Simulation summary

monoclinic Ag2In intermetallic [#12] was studied in PBEsol, where its cell volume (Z = 4) equals 221.9 Å³ and its volume per atom equals 18.49 Å³. Within SevenNet-l3i5 (machine-learned potential), PtNiGeSi [Pmn21] is found to have a unit cell volume of 116.0 Å³ and a number of atoms in the cell of 8. HfTiS4 [P21] was studied in r²SCAN, where its conventional cell volume equals 228.0 Å³ and its number of formula units Z equals 2. Within HSE06, cubic lithium calcium magnesium arsenide (Li2CaMgAs2) [#216] is found to have a unit cell volume of 2124 Å³ and a number of atoms in the cell of 96. Ag2VO(P2O7) [P21/c] was studied in r2SCAN+U, where its volume of the unit cell equals 653.1 Å³ and its number of formula units Z equals 4. monoclinic Mg3Sc2SiO8 [#8] was studied in r²SCAN, where its cell volume V (28 atoms) equals 305.4 Å³. Within PBE, Cs7PTe2 [P63/mmc] is found to have a unit cell volume of 1117 Å³, a number of atoms in the cell of 20 and a volume per atom of 55.86 Å³. Within r²SCAN, SrPd6As4 [P-6m2] is found to have a unit cell volume of 190.1 Å³ and a number of atoms in the cell of 11.